Simulation summary

According to PBEsol, CoCu in P2/m has a volume of the conventional unit cell (8 atoms) of 86.85 Å³ and a volume per atom of 10.86 Å³.
According to PET-MAD-S 1.6 (machine-learned potential), Li₆In₅Al in P3m1 has a conventional cell volume (Z = 1) of 230.9 Å³.
According to r2SCAN+rVV10, MgBe₄Se₅ in I4̄ has a volume of the unit cell (20 atoms) of 373.8 Å³.
At the PBEsol level, half-Heusler lithium zinc phosphide shows a unit cell volume of 183.7 Å³ and a number of formula units Z of 4.
At the r²SCAN level, ScGeTe₃ in R3̄ shows a unit cell volume (hexagonal axes) of 977.4 Å³ and a number of formula units Z of 6.
According to r²SCAN, Sr₂Pd₂Ga in Immm has a conventional cell volume (10 atoms) of 243.4 Å³ and a volume per atom of 24.34 Å³.
According to r2SCAN+rVV10, MgGa₂GeSb₄ in I4̄2m has a conventional cell volume of 475.7 Å³, a number of atoms in the cell of 16 and a volume per atom of 29.73 Å³.
At the LDA level, AlB₂N₃ in R32 shows a cell volume (hexagonal axes) of 349.8 Å³ and a number of formula units Z of 6.